Calculated properties

crystal, symmetry, system, theory, remark, result
FePd8Al2, No. 12, -, r²SCAN, -, distance to the convex hull 35 meV per atom; cohesive energy 4.55 eV per atom; D(E_F) 0.46 per eV per atom; unenhanced Sommerfeld coefficient γ 12.0 mJ/(mol K²); ρ_calc 10 g/cc
La4FeBi2, No. 139, -, r²SCAN+rVV10, -, distance to the convex hull 116 meV per atom; cohesive energy 4.53 eV per atom; D(E_F) 0.68 per eV per atom; unenhanced Sommerfeld coefficient γ 11.20 mJ/(mol K²); ρ_calc 7.80 g/cc; energy of formation including the spin-orbit interaction -0.665 eV per atom
Na2CuP, No. 63, -, r²SCAN, -, Cv (T = 50 K) 28.0 J/(mol K); Cv (T = 100 K) 62.4 J/(mol K); Cv (T = 200 K) 86.4 J/(mol K); Cv (T = 298 K) 93.2 J/(mol K); Cv (T = 600 K) 98.0 J/(mol K); Cv (T = 1000 K) 99.2 J/(mol K)
CaCuFeGe2, No. 119, -2.4% biaxial strain in the (001) plane, PBEsol+DMFT, not the ground state, electronic specific-heat coefficient γ 25.025 mJ/(mol K²)
Na2Ag3Cl8, C2/m, -, r²SCAN+rVV10, -, vibrational entropy at 50 K 87 J/(mol K); vibrational entropy at 100 K 214 J/(mol K); vibrational entropy at 200 K 400 J/(mol K); vibrational entropy at 298 K 521 J/(mol K); vibrational entropy at 600 K 742 J/(mol K); vibrational entropy at 1000 K 907 J/(mol K)
Sc3N, No. 166, -, "a learned potential, harmonic, on a structure that the potential relaxed and DFT didn't", -, upper edge divided by lower edge of the lowest-frequency gap in the phonon spectrum computed with a machine-learning force field (1 without a gap) 1.04; MLIP zero-point energy E_ZPE 51.7 meV per atom; MLIP vibrational entropy S_vib at 298 K 90.8 J/(mol K)
σ-Nb2Pt, -, -, r²SCAN, -, distance to the convex hull 4 meV per atom; cohesive energy 6.72 eV per atom; D(E_F) 0.93 per eV per atom; unenhanced Sommerfeld coefficient γ 6.60 mJ/(mol K²); ρ_calc 12.41 g/cc; energy of formation including the spin-orbit interaction -0.543 eV per atom
Sc12Ni6Pt, No. 204, -, r²SCAN, -, distance to the convex hull 53 meV per atom; cohesive energy 4.74 eV per atom; D(E_F) 0.89 per eV per atom; unenhanced Sommerfeld coefficient γ 40.1 mJ/(mol K²); ρ_calc 5.13 g/cc; energy of formation including the spin-orbit interaction -0.424 eV per atom